Simulation summary

With EAM (force field), we obtain for Ta2Au in I4/mmm (remark: doubtful: it relaxed to a cell whose proportions differ from the given one's by over 8%) a cell volume (Z = 2) of 106.7 Å³. With SCAN, we obtain for high-temperature cubic Ni3Sn a volume of the unit cell (16 atoms) of 199.7 Å³. With LDA, we obtain for MoNb4N5 in P-6m2 a unit cell volume (10 atoms) of 103.5 Å³. Calculations on Zn3PAs in Cmme with PBE yield a conventional cell volume of 396.9 Å³ and a number of atoms in the cell of 20. Calculations on In3GaAsSb3 in Pm with PET-OMat-S (machine-learned potential) yield a cell volume V of 265.5 Å³, a number of formula units Z of 1 and a volume per atom of 33.19 Å³. Calculations on Na2BeCl4 in Pmn21 with r²SCAN yield a unit cell volume (14 atoms) of 377.2 Å³. With r2SCAN+rVV10, we obtain for TbThPbBi in F-43m a cell volume V (Z = 4) of 470.9 Å³. Calculations on Rb2BaMnI6 in R-3 with r2SCAN+U+rVV10 yield a cell volume (hexagonal axes) of 1356 Å³ and a number of formula units Z of 3. With PBE+D3, we obtain for orthorhombic perovskite ScAlO3 a unit cell volume (20 atoms) of 186.6 Å³. With optB86b-vdW, we obtain for WSiC2 in P3m1 a unit cell volume (Z = 3) of 139.1 Å³. Calculations on V2MnCo in P4/mmm with MACE-MPA-0 (machine-learned potential) yield a conventional cell volume (Z = 1) of 47.93 Å³ and a volume per atom of 11.98 Å³. Calculations on Ca2Ag2SeTeF2 in P4mm with HSE06 yield a cell volume V of 158.3 Å³ and a number of formula units Z of 1. Calculations on Eu3Ni7B2 in R-3m with r²SCAN yield a unit cell volume (hexagonal axes, Z = 3) of 492.5 Å³. With HSE06, we obtain for Sn2SeS in I41/amd a unit cell volume of 414.3 Å³ and a number of formula units Z of 4. Calculations on Na2(BH4)(NH2) in Pmma with r²SCAN yield a cell volume V (Z = 2) of 201.6 Å³ and a volume per atom of 10.08 Å³. With PET-OMat-S (machine-learned potential), we obtain for InGa2N3 in P3m1 a unit cell volume (12 atoms) of 158.0 Å³.